Calculated properties

[r2SCAN meta-GGA] MnCrSbO6 (space group No. 113): cell volume (Z = 2) = 184.7 Å³, volume per atom = 10.26 Å³
[MACE-MPA-0 (machine-learned potential)] CuIr2P2I2 (space group No. 216): unit cell volume (Z = 8) = 1216 Å³
[r2SCAN+rVV10] AuInS2 (space group No. 166): volume of the conventional unit cell (hexagonal axes, Z = 3) = 280.9 Å³
[DFT (PBEsol)] Pb2Sn2SeS2Te (space group No. 47): unit cell volume = 218.5 Å³, number of formula units Z = 1
[rev-vdW-DF2] La4SnSe2S (space group No. 139): unit-cell volume = 472.6 Å³, number of atoms in the cell = 16, volume per atom = 29.54 Å³
[r2SCAN+U] Na2V2(PO4)(SO4)F3 (space group P42/m): unit cell volume (Z = 2) = 436.9 Å³
[DFT (PBEsol)] calcium disilicide (CaSi2) (space group No. 212): volume of the unit cell (Z = 4) = 252.4 Å³
[r2SCAN meta-GGA] ordered Hf0.5Zr0.5O2 (space group No. 6): unit cell volume (6 atoms) = 67.68 Å³
[r2SCAN meta-GGA] AlBiO4 (space group No. 65): cell volume = 134.2 Å³, number of formula units Z = 2
[r2SCAN+U+rVV10] CsCr2Cl3F3 (space group No. 2): conventional cell volume (18 atoms) = 383.2 Å³, volume per atom = 21.29 Å³
[r2SCAN+U] NeCoF3 (space group No. 140): unit-cell volume = 226.4 Å³, number of atoms in the cell = 20
[r2SCAN meta-GGA] W2IrCo (space group No. 139): unit cell volume = 111.5 Å³, number of formula units Z = 2, volume per atom = 13.94 Å³
[PET-OMAD-S (machine-learned potential)] IrPtSi2 (space group No. 11): volume of the conventional unit cell = 115.9 Å³, number of atoms in the cell = 8
[SevenNet-l3i5 (machine-learned potential)] Fe3Co3IrIn (space group Pmmm): cell volume = 104.7 Å³, number of atoms in the cell = 8
[GFN1-xTB (tight binding)] GaB3N2P2 (space group No. 160): conventional cell volume (hexagonal axes, 24 atoms) = 256.4 Å³
[OFR2] W2NbMo5 (space group No. 12): conventional cell volume = 252.1 Å³, number of atoms in the cell = 16
[PET-OMat-S (machine-learned potential)] SrZn2As2 (space group P-3m1): unit cell volume (Z = 1) = 115.2 Å³
[DFT (PBE)] Ta2WB2 (space group Cmmm): volume of the conventional unit cell = 123.5 Å³, number of atoms in the cell = 10
[r2SCAN meta-GGA] Hf2SnO (space group No. 43): volume of the unit cell = 582.1 Å³, number of atoms in the cell = 32, volume per atom = 18.19 Å³
[DFT (PBEsol)] InAl4N4Sb (space group No. 160): volume of the unit cell (hexagonal axes, Z = 3) = 419.9 Å³, volume per atom = 14.00 Å³
[r2SCAN meta-GGA] Sr6CuAg3 (space group No. 11): volume of the unit cell (Z = 2) = 731.4 Å³, volume per atom = 36.57 Å³
[MACE-MPA-0+D3(BJ) (machine-learned potential)] Ag2CdSiSe4 (space group No. 31): volume of the conventional unit cell (16 atoms) = 405.8 Å³
[r2SCAN meta-GGA] NaHP2O6 (space group C2): volume of the unit cell = 522.0 Å³, number of atoms in the cell = 40
[DFT-LDA] full-Heusler LiIrGa2: volume of the conventional unit cell (Z = 4) = 212.6 Å³, volume per atom = 13.29 Å³
[r2SCAN meta-GGA] Ga2Al2N3Sb (space group C2): unit-cell volume = 228.5 Å³, number of formula units Z = 2
[PET-MAD-S 1.6 (machine-learned potential)] NbSiC2 (space group P3m1): unit cell volume (12 atoms) = 146.8 Å³
[r2SCAN+rVV10] RbTlSe2 (space group No. 122): cell volume V (16 atoms) = 545.1 Å³, volume per atom = 34.07 Å³
[optB88-vdW] thallium hexafluorophosphate (TlPF6) (space group No. 166): unit cell volume (hexagonal axes) = 356.8 Å³, number of atoms in the cell = 24
[r2SCAN meta-GGA] ScNb3S6 (space group No. 182): conventional cell volume = 379.0 Å³, number of formula units Z = 2, volume per atom = 18.95 Å³
[r2SCAN+rVV10] TaNb2WSe8 (space group No. 44): volume of the unit cell (Z = 2) = 520.4 Å³
[PET-OMAD-S (machine-learned potential)] AlGaO3 (space group No. 161): unit cell volume (hexagonal axes) = 273.4 Å³, number of atoms in the cell = 30, volume per atom = 9.115 Å³
[r2SCAN meta-GGA] Sr3P4 (space group No. 43): unit cell volume (Z = 8) = 1460 Å³